DFT results

Bi2CrSe4Cl (space group C2/m) by r2SCAN+rVV10 -> density-of-states mass md* for holes 0.71 mₑ, effective density of states for holes at room temperature 1.5e+19 per cm³, VB1–VB2 splitting in the spin channel of the VBM 0.25 eV
Ti4MnAl3 (space group P4/mmm) by r2SCAN -> unscreened intraband plasma energy 2.80 eV, unscreened plasma energy (minimum over polarisation directions) 1.81 eV, lowest volume plasmon energy Ep 16.47 eV, total solar absorptance of an opaque surface 44 %, visible transmittance T_vis at a film thickness of 10 nm 20 %, hyperbolic bandwidth 0.00 eV
Ti2CoNiPt2Al2 (space group P-4m2) by r2SCAN -> log-log slope of magnetic moment versus volume 0.53, modulus of hydrostatic compression 190 GPa
ScPS4 (space group P21/c) by r2SCAN+rVV10 -> mean atomic volume 21.8 Å³ per atom
cubic yttrium oxide (space group Ia-3), Ge_Y-H_i associate by r2SCAN -> association energy (isolated defects minus complex) for Ge_Y^{•} + H_i^{•} → (Ge_Y-H_i)^{••} 0.29 eV, association energy (isolated defects minus complex) for Ge_Y^{•} + H_i′ → (Ge_Y-H_i)^{×} 0.64 eV, association energy (isolated defects minus complex) for Ge_Y′ + H_i′ → (Ge_Y-H_i)′′ -0.10 eV
Li3Al2RhO6 (space group C2/m) by r2SCAN -> electric field gradient Vzz at Al 0.44 ×10²¹ V/m², η of the EFG at Al 0.34, Al quadrupolar coupling constant CQ (absolute value) 1.56 MHz, highest zero-field quadrupole resonance frequency of the Al nuclei 0.457 MHz, electric field gradient Vzz at Rh -3.09 ×10²¹ V/m², η of the EFG at Rh 0.19
Cs4Ni3O6 (space group P-1) by r2SCAN+U shifted to the HSE06 gap -> static index of refraction (electronic only) 1.98, high-frequency relative permittivity 3.93, index of refraction n for 589 nm light 2.24, double refraction at long wavelengths 0.422, refractive-index anisotropy at 589 nm 0.917, direct optical absorption onset E_onset at 1 μm⁻¹ 2.15 eV
MoMnP (space group Pnma) by r2SCAN -> Mn quadrupolar coupling constant CQ (absolute value) 18.4 MHz, highest zero-field quadrupole resonance frequency of the Mn nuclei 5.27 MHz, electric field gradient Vzz at P -0.79 ×10²¹ V/m², η of the EFG at P 0.63